DFT results

crystal & symmetry & functional & result \\
\hline
monoclinic scandium hafnium telluride (ScHf2Te4) & C2/m, monoclinic & r2SCAN+rVV10 & DOS at the Fermi level (SOC included) 0.43 per eV per atom \\
monoclinic intermetallic Cu5Au6Al & P2/m, monoclinic & DFT (r2SCAN) & DOS at the Fermi level (SOC included) 0.29 per eV per atom \\
tetragonal intermetallic Zr2TaFe & P4mm, tetragonal & DFT (r2SCAN) & DOS at the Fermi level (SOC included) 0.82 per eV per atom; E_coh (SOC) 5.79 eV atom⁻¹ \\
tetragonal tantalum ruthenium tin boride (Ta2Ru5SnB2) & P4/mbm, tetragonal & DFT (r2SCAN) & DOS at the Fermi level (SOC included) 0.28 per eV per atom \\
cubic intermetallic TaNi2Zn & Fm-3m, cubic & DFT (r2SCAN) & DOS at the Fermi level (SOC included) 0.77 per eV per atom; E_coh (SOC) 4.79 eV atom⁻¹ \\
BaAu4Bi2 & I4/mmm & r2SCAN+rVV10 & DOS at the Fermi level (SOC included) 0.35 per eV per atom \\
orthorhombic ordered W1.5Mo1.5B2 & Amm2, orthorhombic & DFT (r2SCAN) & DOS at the Fermi level (SOC included) 0.44 per eV per atom \\
orthorhombic intermetallic Sc6Co5Ir & Cmmm, orthorhombic & DFT (r2SCAN) & DOS at the Fermi level (SOC included) 0.27 per eV per atom; E_coh (SOC) 4.91 eV atom⁻¹ \\
ScHfNiPt & F-43m & DFT (r2SCAN) & DOS at the Fermi level (SOC included) 0.74 per eV per atom; E_coh (SOC) 5.74 eV atom⁻¹ \\
monoclinic potassium copper americium sulfide (K2Cu4Am4S9) & C2/m, monoclinic & DFT (r2SCAN) & DOS at the Fermi level (SOC included) 0.69 per eV per atom \\
hexagonal intermetallic ZrNiAuAl & P-6m2, hexagonal & DFT (r2SCAN) & DOS at the Fermi level (SOC included) 0.52 per eV per atom \\
tetragonal intermetallic Y4IrAu3 & P4/mmm, tetragonal & DFT (r2SCAN) & DOS at the Fermi level (SOC included) 0.58 per eV per atom \\
MgHfZr2 & R3m & DFT (r2SCAN) & DOS at the Fermi level (SOC included) 1.12 per eV per atom; E_coh (SOC) 4.66 eV atom⁻¹ \\
Ca2Pt2Al & C2/c & DFT (r2SCAN) & DOS at the Fermi level (SOC included) 0.28 per eV per atom; E_coh (SOC) 4.67 eV atom⁻¹ \\
β-HfNi3 & P63/mmc, hexagonal & DFT (r2SCAN) & DOS at the Fermi level (SOC included) 0.23 per eV per atom; E_coh (SOC) 5.44 eV atom⁻¹ \\
tetragonal calcium scandium platinum silicide (Ca2ScPt3Si4) & P-4m2, tetragonal & DFT (r2SCAN) & DOS at the Fermi level (SOC included) 0.47 per eV per atom; E_coh (SOC) 5.15 eV atom⁻¹ \\